Computed values

We ran r2SCAN+rVV10 on As1 Te1 (space group No. 225) and found that its net magnetization is 0.00 μB/atom.
We ran PBEsol+SOC on Co2 Fe1 Sn1 (space group No. 123) (+0.8% (001) biaxial strain) and found that its DOS near EF (about ±0.2 eV) is 0.894 states/eV per atom, its largest atomic spin magnetic moment is 2.804 μ_B and its maximum absolute site-resolved orbital moment m_orb is 0.078 μ_B.